Computed values

We ran r²SCAN+rVV10 on YCsP₂Se₅S₂ (C2) and found that its electron effective mass m_n* (density of states) is 0.59 m_e, its effective DOS N_c (T = 300 K) is 1.2e+19 cm^-3, its E_CB2 − E_CB1 is 0.72 eV, its valence-band hole effective mass is 1.6 m_e, its valence-band density-of-states effective mass is 1.6 m_e and its hole effective density of states (Nv) at room temperature is 5.3e+19 cm^-3. We ran r²SCAN + SOC on CrFeRu2 (P4/mmm) and found that its spin magnetisation is 0.18 T. We ran hybrid DFT (HSE06) on TiLaCaO₄ (Aem2) and found that its calculated minimum direct energy gap is 1.93 eV. We ran DFT (r2SCAN) on a (100)-oriented surface of Cd₄OS₃ (Pmn2₁) and found that its surface formation energy is 0.49 J/m².